With r2SCAN+rVV10, we obtain for CsHgRuCl6 [No. 149] a paramagnetic Curie temperature θ_p of -3.5 K. Calculations on Y2CuGe6 [No. 38] with r2SCAN yield a spectral width of the indefinite-permittivity range of 0.00 eV and an average interband ε₂ between 800 and 2500 nm of 51.